When an yttrium atom occupying a molybdenum lattice site (Y$_\text{Mo}$) in 2H-molybdenum diselenide (P6$_3$/mmc) (1 out of 8) is calculated with r2SCAN+D3(BJ), the a is 3.384 Å, the lattice parameter c is 12.94 Å, the mean dopant–neighbour distance over the 6 closest atoms is 2.710 Å and the change in average atomic volume is 4.493 %.
When monoclinic Ce$_2$InRb$_3$Se$_6$ (C2/m) is calculated with r2SCAN+rVV10, the E$_{hull}$ is 61 meV atom⁻¹, the cohesion energy is 4.16 eV atom⁻¹ and the calculated density is 4.94 g/cm³.
When tetragonal AlCuS$_4$Zn$_2$ (I-4) is calculated with DFT-HSE06, the calculated bandgap energy is 3.0 eV.
When monoclinic C$_6$H$_{12}$F$_6$N$_2$OSi (P2$_1$) is calculated with r2SCAN+rVV10, the density of states effective mass for electrons is 16 m_e, the effective DOS N$_c$ (T = 300 K) is 1.6e+21 cm⁻³, the energy separation to the next conduction band is 0.00 eV, the hole effective mass m$_p$* is 12 m_e, the density of states effective mass of holes is 12 m_e and the hole effective density of states (Nv) at room temperature is 1e+21 cm⁻³.
We ran DFT-r2SCAN on monoclinic O$_5$PRu (C2/c) and found that its averaged Ru self-IFC is 579 N/m, its averaged P self-IFC is 879 N/m and its averaged O self-IFC is 325 N/m.
When monoclinic Br$_4$C$_6$NaO$_2$ (P2$_1$/c) is calculated with r2SCAN+rVV10 shifted to the HSE06 gap, the calculated onset energy in excess of the band gap E$_g$ is 0.00 eV, the direct optical absorption onset E$_{onset}$ at 10 μm⁻¹ is 1.33 eV, the α at 589 nm (direct transitions only) is 0.00 per μm and the limiting efficiency of a 0.5-micrometre-thick solar cell based on the direct absorption spectrum is 16.7 %.
We ran DFT-r2SCAN on monoclinic ordered Mg$_{0.2}$Zn$_{0.8}$Se$_{0.8}$Te$_{0.2}$ (Cm) and found that its static k value is 9.
We ran DFT-HSE06 on trigonal CaCl$_6$GaNp (P-31c) and found that its calculated smallest valence-to-conduction band separation at the same k-point is 3.85 eV.
We ran DFT-r2SCAN on monoclinic GeNbO$_4$ (C2/m) and found that its magnetic moment is 0.0 μB per atom.
When tetragonal Cr$_8$Ir (I4/mmm) is calculated with DFT-r2SCAN, the Drude plasma frequency is 2.04 eV, the Fermi-surface rms average of v$_F$ is 1.52 ×10⁵ m/s, the ρ·λ is 20.7 ×10⁻¹⁶ Ω m², the lowest plasma frequency ω$_p$ is 1.87 eV, the maximum Drude plasma frequency is 2.35 eV and the ρλ along the most favorable axis is 19.9 ×10⁻¹⁶ Ω m².
We ran DFT-r2SCAN on monoclinic InMg$_5$ (Cm) and found that its cell volume per atom is 23 A^3/atom.
We ran r2SCAN+rVV10 shifted to the HSE06 gap on BaCaMgBr6 (P-31c) and found that its refractive index in the long-wavelength limit is 1.77, its optical dielectric constant is 3.12, its refractive index at 589 nm is 1.80, its long-wavelength refractive-index anisotropy is 0.012, its birefringence Δn at 589 nm is 0.013 and its Abbe number is 34.
When monoclinic dibismuth trimolybdenum dodecaoxide (C2/c) is calculated with DFT-r2SCAN, the optical dielectric constant is 4.99, the ionic dielectric constant ε$_{ion}$ is 23.2, the refr. index is 2.23, the Δn is 0.139, the optical reflectivity at photon energies below E$_g$ is 0.146 and the electronic polarizability is 33.4 Å³ per formula unit.
When cubic FeH$_6$Sr$_2$ (Fm-3m) is calculated with DFT-r2SCAN, the C$_{11}$ is 117 GPa, the C$_{12}$ is 23.9 GPa and the C$_{44}$ is 32.4 GPa.
We ran vdW-DF2 on tetragonal O$_5$SbV (P4/nmm) and found that its cell volume per atom is 15 A^3/atom.
We ran DFT-r2SCAN on orthorhombic LiP$_5$ (Pna2$_1$) and found that its E$_{hull}$ is 13 meV atom⁻¹, its cohesion energy is 3.34 eV atom⁻¹ and its calculated density is 2.32 g/cm³.